Calculated properties

Q: What does HSE06 give for NiPtSn2 [P-3m1, No. 164]?
A: The unit cell volume is 74.01 Å³, the number of atoms in the cell is 4 and the volume per atom is 18.50 Å³.

Task: estimate the PET-OMat-S (machine-learned potential) result for Rh3Ir5 [I-4m2, No. 119].
Answer: conventional cell volume 229.0 Å³ and number of atoms in the cell 16